First-principles data

* CsIF6 (space group Cmcm): PBE net magnetisation per formula unit 0.00 μ_B
* CaTi2S4 (space group P2/m): r²SCAN+rVV10 (remark: the magnetic order is undecided) net magnetisation per formula unit 1.72 μ_B
* Au2AgGa (space group I-4): PBEsol net magnetisation per formula unit 0.00 μ_B
* LaFeCoAsN (space group Cmc21): r2SCAN (remark: another spin order may be lower) net magnetisation per formula unit 4.46 μ_B
* BiP9 (space group P21/m): r2SCAN net magnetisation per formula unit 0.00 μ_B
* Ba2Cu2ThS5 (space group C2/m): r2SCAN net magnetisation per formula unit 0.00 μ_B
* VO2 (space group I41/amd): PBE (remark: another spin order may be lower) net magnetisation per formula unit 1.00 μ_B
* CaMnTiN3 (space group P4/nmm): r2SCAN net magnetisation per formula unit 0.00 μ_B
* KNpGeO5 (space group C2/c): r²SCAN+U net magnetisation per formula unit 0.00 μ_B
* Ca2Mg4NiSe7 (space group R-3m): r2SCAN net magnetisation per formula unit 0.00 μ_B
* Ba3InO4Cl (space group P-43m): r²SCANh net magnetisation per formula unit 0.00 μ_B
* RhCoNiAl3 (space group Immm): r2SCAN (remark: another spin order may be lower) net magnetisation per formula unit 1.26 μ_B
* Rb2NaSmF6 (space group Fm-3m): r2SCAN (remark: 4f moments left out) net magnetisation per formula unit 0.00 μ_B
* RbNa2 (space group Fd-3m): r2SCAN net magnetisation per formula unit 0.00 μ_B
* CrHfF6 (space group I4/mmm): r2SCAN (remark: other calculations of this phase find no net moment) net magnetisation per formula unit 4.0 μ_B
* Ag2SnF8 (space group C2/m): r2SCAN net magnetisation per formula unit 0.00 μ_B
* IrCo (space group R-3m): PBEsol net magnetisation per formula unit 0.00 μ_B
* Cs3CoO3(O2) (space group C2/m): r²SCAN+U net magnetisation per formula unit 1.00 μ_B
* U3TiSb5 (space group P63/mcm): r²SCAN+rVV10 net magnetisation per formula unit 8.18 μ_B
* KPrSnSe3 (space group P3m1): r²SCAN+rVV10 (remark: 4f moments left out) net magnetisation per formula unit 0.00 μ_B
* Ni3W (space group Pm-3m): HSE06 (remark: another spin order may be lower) net magnetisation per formula unit 2.12 μ_B
* Cs2LaInI6 (space group Fm-3m): HSEsol net magnetisation per formula unit 0.00 μ_B
* ScRh3Ge2 (space group P63/mmc): r2SCAN net magnetisation per formula unit 0.00 μ_B
* CoCrVO7 (space group P1): r²SCAN+U net magnetisation per formula unit 0.00 μ_B